DFT results

1. Li3NbO4 in Pmn21, at 300 K: r2SCAN median phonon MFP for thermal transport 52 nm, median group velocity v_g of the heat carriers 3.2 km s⁻¹, median heat-carrier lifetime 16 ps
2. CeN in Fm-3m, at 300 K: r2SCAN median phonon MFP for thermal transport 47 nm, median group velocity v_g of the heat carriers 2.7 km s⁻¹, median heat-carrier lifetime 16 ps
3. orthorhombic sodium aluminum carbonate hydroxide in Imma, at 300 K: r2SCAN median phonon MFP for thermal transport 7.9 nm, median group velocity v_g of the heat carriers 3.2 km s⁻¹, median heat-carrier lifetime 2.4 ps
4. orthorhombic AgSe2Y in P212121, at 300 K: r2SCAN median phonon MFP for thermal transport 23 nm, median group velocity v_g of the heat carriers 1.8 km s⁻¹, median heat-carrier lifetime 14 ps